Calculated properties

According to DFT-r2SCAN, Hg2Ge2PAs3 (C2) (+0.5% equibiaxial strain in (001)) has an average volume per atom of 24.8 A^3/atom.

According to r²SCAN with HSE06 band edges, V on Zn's site in ZnBeSe2 (I-42d) has a number of unpaired electrons in the +1 charge state of 2, a number of unpaired electrons in the 0 charge state of 3, a number of unpaired electrons in the -1 charge state of 4 and a number of unpaired electrons in the -2 charge state of 3.

According to DFT-HSE06, ZnCd2HgS4 (I-42m) has a formation energy of -0.66 eV per atom.

According to DFT-r2SCAN, HfNb11 (Cmmm) has a CIELAB lightness of 77, a CIELAB red-green coordinate a* of 4, a CIELAB b* (+ yellow, − blue) of -3 and a CIELAB chroma of 5.

At the r²SCAN+rVV10 level, Sc2Te3 (P-1) shows a calculated min. direct gap (incl. SOC) of 0.54 eV.

At the r²SCAN+SOC level, CrMnRhSi (F-43m) shows a spin part of the magnetisation of 0.46 T.

According to DFT-r2SCAN, YCdIO6 (P-31c) has a number of 2p electrons per oxygen atom in filled states of 5.0 and an occupied O 2p band centre relative to the VBM of -2.15 eV.

According to r²SCAN+rVV10, tetragonal BaTiO3 (100) deposited on cubic SrZrO3 (100) has an ideal work of separation (W_sep) of 3.11 J/m^2, a d_min (film–substrate) of 1.89 Å and an interface dipole of 1.94 eV.